When Zn4AgInLa6 (space group I4/mmm, #139) is calculated with DFT-r2SCAN, the cell volume V is 658.9 Å³, the number of formula units Z is 2 and the volume per atom is 27.45 Å³. When Y3LaO6 (space group R3, #146) is calculated with r²SCAN+D3(BJ)-ATM, the cell volume V (hexagonal axes, 30 atoms) is 452.9 Å³ and the volume per atom is 15.10 Å³. We ran DFT-PBE on NbHfPb2O6 (space group P4/mmm, #123) and found that its cell volume V (Z = 1) is 140.4 Å³. When Mg2SnO4 (space group P-3m1) is calculated with rigid-ion Morse (force field), the cell volume V is 173.8 Å³ and the number of atoms in the cell is 14. We ran optB88-vdW on LuSi (space group Cmcm) and found that its cell volume V is 159.9 Å³ and its number of formula units Z is 4. We ran DFT-PBEsol on Ga4Al3N2As5 (space group Imm2) and found that its cell volume V is 527.2 Å³ and its number of atoms in the cell is 28. When Zr5CN4 (space group R-3m, #166) is calculated with DFT-PBE, the cell volume V (hexagonal axes) is 370.1 Å³ and the number of atoms in the cell is 30. When AlNbC2 (space group P4/mmm, #123) is calculated with DFT-PBEsol, the cell volume V (4 atoms) is 41.57 Å³. When CuAgSiTe3 (space group Cc, #9) is calculated with DFT-r2SCAN, the cell volume V is 673.7 Å³ and the number of formula units Z is 4. We ran MACE-MPA-0 (machine-learned potential) on BaSbO2Cl (space group Cmcm) and found that its cell volume V is 439.0 Å³, its number of formula units Z is 4 and its volume per atom is 21.95 Å³. We ran DFT-r2SCAN on Nb2TiSi2 (space group P4/mbm, #127) and found that its cell volume V is 155.3 Å³ and its number of formula units Z is 2. When Ba5CAs2 (space group C2) is calculated with DFT-r2SCAN, the cell volume V (128 atoms) is 5059 Å³. We ran DFT (LDA) on BiKS2 (space group P-3m1, #164) and found that its cell volume V (4 atoms) is 103.2 Å³ and its volume per atom is 25.81 Å³. We ran PET-OMat-S (machine-learned potential) on KRbSe5 (space group Cm, #8) and found that its cell volume V (14 atoms) is 442.0 Å³ and its volume per atom is 31.57 Å³. We ran DFT-PBE on ordered SrHf0.5Zr0.5O3 (space group Pmna, #53) and found that its cell volume V is 281.1 Å³, its number of atoms in the cell is 20 and its volume per atom is 14.05 Å³. We ran DFT-PBE on LuNiSn (space group Pnma) and found that its cell volume V (Z = 4) is 233.9 Å³.